DFT results

ReOF₄ (rhenium oxide tetrafluoride) [C2/c, no. 15], (100)-oriented surface, outermost layer a half-occupied layer of F, subsurface F, 2 F, Re, OF, Re and OF, from the bulk band edges
functional: hybrid DFT (HSE06)
valence band maximum below the vacuum level: 8.6 eV

magnesium cadmium oxide (Mg₂CdO₃) [P-3m1, no. 164], (10-12)-oriented surface
functional: DFT (r2SCAN)
valence band maximum below the vacuum level: 5.3 eV

Pb₂SeS(10-14) [R-3m, no. 166]
functional: r2SCAN+rVV10
valence band maximum below the vacuum level: 4.5 eV

Ba₂ZnSbP(10-1) [P2₁/m, no. 11], outermost layer Sb, subsurface Ba, from the bulk band edges
functional: r2SCAN+rVV10
valence band maximum below the vacuum level: 3.2 eV

Li₂Cr₂O₇ (lithium bichromate) [C2/c, no. 15], (011)-oriented surface, without spin polarization
functional: DFT (r2SCAN)
valence band maximum below the vacuum level: 8.4 eV

Ruddlesden-Popper SrLa₂Al₂O₇(101) [I4/mmm, no. 139], outermost layer a half-occupied layer of Sr, subsurface O, from the bulk band edges
functional: hybrid DFT (HSE06)
valence band maximum below the vacuum level: 4.5 eV

BaBi₆O₄(PO₄)₄(010) [P-1, no. 2], outermost layer a half-occupied layer of O, subsurface a half-occupied layer of O, P, a half-occupied layer of O and O, from the bulk band edges
functional: hybrid DFT (HSE06)
valence band maximum below the vacuum level: 9.5 eV

HfS₂ (hafnium(IV) sulfide), Ti substitutional on Hf (TiHf) in a sheet, 11.1% Ti-doped
functional: DFT (r2SCAN)
valence band maximum below the vacuum level: 6.7 eV

MnFe2O4 [Imma], (110) surface
functional: r2SCAN+U
valence band maximum below the vacuum level: 5.0 eV

anti-Ruddlesden-Popper Ca4Sb2O [I4/mmm], (001) surface
functional: r2SCAN+rVV10
valence band maximum below the vacuum level: 3.8 eV

ZrSe2I2 [C2/m], sheet, 2 layers
functional: HSE03+SOC
valence band maximum below the vacuum level: 6.0 eV

Mg₂Zn₂Se₃Te(010) [Cm, no. 8], 4.2 Å slab
functional: hybrid DFT (HSE06)
valence band maximum below the vacuum level: 6.6 eV

barium strontium calcium sulfide (BaSrCa₂S₄) [Imma, no. 74], (001)-oriented surface, outermost layer BaCaS₂, subsurface S, from the bulk band edges
functional: hybrid DFT (HSE06)
valence band maximum below the vacuum level: 4.9 eV

Sr₂Cu₂CoO₂Se₂(101) [I4/mmm, no. 139], outermost layer CoO, subsurface Se, from the bulk band edges
functional: DFT (r2SCAN)
valence band maximum below the vacuum level: 4.7 eV

ilmenite-type manganese metastannate(0001)
functional: r2SCAN+U
valence band maximum below the vacuum level: 5.0 eV

silver copper titanium telluride (AgCuTiTe₃) [C2/m, no. 12], (010)-oriented surface, outermost layer AgCuTiTe₃, subsurface AgCuTiTe₃, from the bulk band edges
functional: hybrid DFT (HSE06)
valence band maximum below the vacuum level: 5.3 eV